DFT results

Within DFT-r2SCAN, tetragonal Mo5Si3 (300 K) is found to have a median mean free path of heat carriers of 72 nm, a median phonon group velocity (heat-carrying modes) of 3.6 km s⁻¹ and a median τph (heat carriers) of 18 ps.

Within DFT-r2SCAN, HfK2O3 (space group #193) is found to have an E_f of -2.72 eV/atom.

Within r²SCAN+SOC, V4Mo3W (space group Fmmm) is found to have a density of states N(E) averaged over approximately EF ± 0.4 eV of 0.907 states/eV per atom and an E_mix (ref. VMo and VW, both Cmmm) of 1.225 meV per atom.

Interstitial Nb in SnNb2O6 (space group C2/c) was studied in DFT-HSE06, where its transition level ε(+3/+5) measured from the VBM equals 1.44 eV, its transition level ε(+3/+5) measured down from the CBM equals 1.06 eV, its transition level ε(+2/+3) measured from the VBM equals 1.92 eV, its transition level ε(+2/+3) measured down from the CBM equals 0.58 eV, its transition level ε(+1/+2) measured from the VBM equals 1.97 eV and its transition level ε(+1/+2) measured down from the CBM equals 0.53 eV.

Hg2La (space group #191) was studied in DFT-r2SCAN, where its 5d orbital population per La atom (occupied states) equals 2.6, its occupied La 5d band center relative to the Fermi level equals -2.12 eV, its 4f orbital population per La atom (occupied states) equals 0.2, its occupied La 4f band center relative to the Fermi level equals -1.35 eV, its 5d orbital population per Hg atom (occupied states) equals 9.9 and its occupied Hg 5d band center relative to the Fermi level equals -7.72 eV.

Within DFT-r2SCAN, monoclinic Cu2GeS3 is found to have an electron effective mass in a direction tilted 8 degrees from the c axis of 0.13 m₀, an effective electron mass in the b direction of 0.18 m₀ and an electron mass in a direction 8° away from the perpendicular to the b–c plane of 0.19 m₀.

VMn2F6 (space group #136) (300 K) was studied in r²SCAN+U, where its median mean free path of heat carriers equals 17 nm, its median phonon group velocity (heat-carrying modes) equals 2.8 km s⁻¹ and its median τph (heat carriers) equals 5.6 ps.

Within DFT-r2SCAN, Sr2Ti2Sb2OF2 (space group I4/mmm) is found to have a magnitude of the Ti quadrupole coupling constant of 37.6 MHz, a maximum titanium nuclear quadrupole resonance (NQR) frequency of 8.06 MHz, an electric field gradient (EFG) Vzz at antimony nuclei of -6.99 ×10²¹ V/m², an asymmetry parameter η of the Sb EFG tensor of 0.38, a magnitude of the Sb quadrupole coupling constant of 91.8 MHz and a maximum antimony nuclear quadrupole resonance (NQR) frequency of 26.8 MHz.

CuAg6 (space group #69) was studied in DFT-PBEsol, where its volume per atom equals 15.9 A^3/atom.

Within DFT-r2SCAN, AlF3 (space group #221) is found to have an E_f of -3.86 eV/atom. Experiment gives AlF3 (α, R-3c) a formation enthalpy of -1511.1 kJ/mol (298 K).

Within DFT-r2SCAN, NiCaSi (space group #198) is found to have a reflectivity for light of wavelength 450 nm of 57 %, a reflectivity for light of wavelength 550 nm of 58 %, a reflectivity for light of wavelength 633 nm of 56 % and a reflectivity for light of wavelength 650 nm of 57 %.

Within DFT-PBEsol, white tin (Sn) (+1% strain along [001], no Poisson relaxation) is found to have a frequency of the lowest Γ-point optical mode (negative values denote imaginary frequencies) of 43.59 cm⁻¹.